First-principles data

Ca2Rh4Sn3Ge (P-4m2) | r2SCAN | shortest Rh–Ge bond length 2.56 angstrom | shortest Rh–Sn bond length 2.56 angstrom | shortest Ca–Sn bond length 3.36 angstrom
TlCeNiF6 (P-31c) | r²SCAN+U | shortest Ni–F bond length 2.02 angstrom | shortest Ce–F bond length 2.32 angstrom | shortest Tl–F bond length 2.79 angstrom
Nb5Ga2Sb (I4/mcm) | r2SCAN | shortest Ga–Ga distance 2.54 angstrom | shortest Nb–Ga bond length 2.66 angstrom | shortest Nb–Sb bond length 2.83 angstrom
Pt3Zn8 (C2/m) | r2SCAN | shortest Zn–Zn distance 2.59 angstrom | shortest Pt–Zn bond length 2.64 angstrom
Tl6CdI2Br6 (Fm-3m) | r²SCAN+rVV10 | shortest Cd–Br bond length 2.82 angstrom | shortest Tl–I bond length 3.34 angstrom
SrNp2F12 (I4/mcm) | r2SCAN | shortest Np–F bond length 2.08 angstrom | shortest Sr–F bond length 2.49 angstrom
Rb4AgPu3S8 (R-3m) | r²SCAN+rVV10 | shortest Pu–S bond length 2.73 angstrom | shortest Ag–S bond length 2.86 angstrom | shortest Rb–S bond length 3.23 angstrom
La2GaTe (P4/mmm) | r²SCAN+rVV10 | shortest La–Ga bond length 3.18 angstrom | shortest La–Te bond length 3.18 angstrom
Hf4CoGa (I422) | r2SCAN | shortest Co–Ga bond length 2.63 angstrom | shortest Hf–Co bond length 2.78 angstrom
CdMnCr4S8 (F-43m) | r2SCAN | shortest Cr–S bond length 2.41 angstrom | shortest Mn–S bond length 2.41 angstrom | shortest Cd–S bond length 2.48 angstrom
Nb5Ni4As4 (I4/m) | r2SCAN | shortest Ni–As bond length 2.29 angstrom | shortest Nb–As bond length 2.65 angstrom
Ca4Sb3 (I-43d) | r²SCAN+rVV10 | shortest Ca–Sb bond length 3.17 angstrom
C20H14F4I2N4O2 (P-1) | r²SCAN+rVV10 | shortest C–I bond length 2.10 angstrom
Rb3Ca2Cl7 (I4/mmm) | r²SCAN+rVV10 | shortest Ca–Cl bond length 2.66 angstrom | shortest Rb–Cl bond length 3.19 angstrom
RhAuAl2 (Cm) | r2SCAN | shortest Rh–Al bond length 2.56 angstrom | shortest Au–Al bond length 2.58 angstrom
La3P2Te (Immm) | r²SCAN+rVV10 | shortest La–P bond length 2.96 angstrom | shortest La–Te bond length 3.11 angstrom
GdHg (Pm-3m) | r2SCAN | shortest Gd–Hg bond length 3.23 angstrom
CaLa2Ni9 (R-3m) | r2SCAN | shortest Ni–Ni distance 2.40 angstrom | shortest La–Ni bond length 2.87 angstrom | shortest Ca–Ni bond length 2.88 angstrom
Ti5Rh4Pt (P4/mmm) | r2SCAN | shortest Ti–Rh bond length 2.63 angstrom | shortest Ti–Pt bond length 2.79 angstrom
Zr2ON2 (P1) | r2SCAN | shortest Zr–N bond length 2.10 angstrom | shortest Zr–O bond length 2.10 angstrom
KPdPuSe3 (Cmcm) | r²SCAN+rVV10 | shortest Pd–Se bond length 2.51 angstrom | shortest Pu–Se bond length 2.83 angstrom | shortest K–Se bond length 3.30 angstrom
La8In3 (C2/m) | r2SCAN | shortest La–La distance 3.34 angstrom | shortest La–In bond length 3.43 angstrom
LaGeTe3 (P2_1/c) | r²SCAN+rVV10 | shortest Ge–Ge distance 2.42 angstrom | shortest Ge–Te bond length 2.56 angstrom | shortest La–Te bond length 3.25 angstrom
SrPdBN (P4/nmm) | r2SCAN | shortest B–N bond length 1.36 angstrom | shortest Pd–B bond length 2.31 angstrom | shortest Sr–N bond length 2.62 angstrom
Ni3Pd (P63/mmc) | r2SCAN | shortest Ni–Ni distance 2.47 angstrom | shortest Ni–Pd bond length 2.54 angstrom
Ca4ZnCoSi4O14 (P-4) | r²SCAN+U | shortest Si–O bond length 1.60 angstrom | shortest Zn–O bond length 1.93 angstrom | shortest Co–O bond length 1.95 angstrom | shortest Ca–O bond length 2.38 angstrom
Ta4W3 (I4/mmm) | r2SCAN | shortest W–W distance 2.75 angstrom | shortest Ta–W bond length 2.78 angstrom
LaSc3Ag4 (P4/mmm) | r2SCAN | shortest Sc–Ag bond length 2.93 angstrom | shortest La–Ag bond length 3.18 angstrom
Cd4Al6MoO16 (I-43m) | r2SCAN | shortest Al–O bond length 1.76 angstrom | shortest Mo–O bond length 1.76 angstrom | shortest Cd–O bond length 2.18 angstrom
InUCl4 (C2/c) | r²SCAN+U | shortest U–Cl bond length 2.73 angstrom | shortest In–Cl bond length 2.93 angstrom
Ag5BiS6 (C2/m) | r2SCAN | shortest Ag–S bond length 2.49 angstrom | shortest Bi–S bond length 2.77 angstrom
YNi12B6 (R-3m) | r2SCAN | shortest Ni–B bond length 2.02 angstrom | shortest Y–Ni bond length 3.04 angstrom